Crystal & Symmetry & Theory & Result \\
\hline
CoV2O6·2H2O & Pnma & r2SCAN+U & distance between the nearest oxygen and hydrogen atoms 0.97 Å; distance between the nearest vanadium and oxygen atoms 1.63 Å; distance between the nearest cobalt and oxygen atoms 2.04 Å \\
CsNaTiBr6 & P312 & r2SCAN+rVV10 & distance between the nearest titanium and bromine atoms 2.52 Å; distance between the nearest sodium and bromine atoms 2.89 Å; distance between the nearest cesium and bromine atoms 3.56 Å \\
BaMgPt2Sn & I-4m2 & r2SCAN & distance between the nearest magnesium and platinum atoms 2.72 Å; distance between the nearest platinum and tin atoms 2.72 Å; distance between the nearest barium and platinum atoms 3.45 Å \\
CuHf4Si4 & C2/m, monoclinic & r2SCAN & distance between the nearest copper and silicon atoms 2.36 Å; d_NN(Si–Si) 2.40 Å; distance between the nearest hafnium and silicon atoms 2.67 Å \\
Bi3InAg4Sr2 & P-4m2, tetragonal & r2SCAN+rVV10 & distance between the nearest silver and bismuth atoms 2.77 Å; distance between the nearest silver and indium atoms 2.89 Å; distance between the nearest strontium and bismuth atoms 3.53 Å \\
Sc8AsP3Te3 & R-3m, rhombohedral & r2SCAN & distance between the nearest scandium and phosphorus atoms 2.60 Å; distance between the nearest scandium and arsenic atoms 2.69 Å; distance between the nearest scandium and tellurium atoms 2.95 Å \\
Zn4SeS3 & P-43m, cubic & r2SCAN & distance between the nearest zinc and sulfur atoms 2.34 Å; distance between the nearest zinc and selenium atoms 2.42 Å \\
Al10Ru2Gd & Cmcm, orthorhombic & r2SCAN & distance between the nearest ruthenium and aluminum atoms 2.56 Å; d_NN(Al–Al) 2.62 Å; distance between the nearest gadolinium and aluminum atoms 3.14 Å \\
Mg2CoAuN & P4/mmm & r2SCAN & distance between the nearest cobalt and nitrogen atoms 1.83 Å; distance between the nearest magnesium and nitrogen atoms 2.16 Å; distance between the nearest magnesium and gold atoms 2.83 Å \\
Y5Sc2 & C2/c & r2SCAN & distance between the nearest yttrium and scandium atoms 3.41 Å \\
PuCe6O12 & R-3, rhombohedral & r2SCAN+U & distance between the nearest plutonium and oxygen atoms 2.24 Å; distance between the nearest cerium and oxygen atoms 2.30 Å \\